Computed values

Within LDA, rhombohedral Sb [R-3m] is found to have a v_L of 3.65 km s⁻¹, a shear sound velocity of 2.18 km s⁻¹ and a Θ_D of 222 K. In experiments on it, the longitudinal speed of sound is 3.4 km/s, the transverse speed of sound is 1.73 km/s (293 K) and the Debye temperature is 211 K (rhombohedral, 0 K).
hafnium dinitrate oxide (HfO(NO3)2) [C2/c] was studied in r2SCAN+rVV10, where its formation enthalpy equals -1.29 eV per atom.
Within r²SCAN, Cm4Zr3TiO14 [R-3m] is found to have an electron effective mass in the ab plane of 1.5 m_0 and an electron effective mass along c of 1.7 m_0.
Within r2SCAN+rVV10, VRb4Se4 [P4_2/nmc] is found to have a ⟨μ_spin(V)⟩ including induced moments of 1 μB.
Ba2PCl [R-3m] was studied in a model fitted to full electron-phonon transport (PBEsol, on bands fitted to HSE06's), where its maximum n-type power factor (direction-averaged, from a model fitted to full matrix elements) equals 6.0 μW/(cm K²).
Bi7Ti4TaO21 [C2] was studied in r²SCAN, where its electron mass parallel to the b-axis equals 1.0 m_0 and its electron effective mass along c equals 1.3 m_0.
Within r²SCAN, Ta3PrO9 [P2_1/m] (remark: has imaginary modes) is found to have a high-frequency dielectric constant ε_∞ of 4.85, an index of refraction of 2.20, a birefringence of 0.138, a sub-bandgap reflectance of 0.141, a clamped-ion polarisability of 22.7 Å³ per formula unit and a max. polar LO freq. of 940 1/cm.
RuGaO3 [P2/c] was studied in r²SCAN, where its formation enthalpy equals -1.47 eV per atom.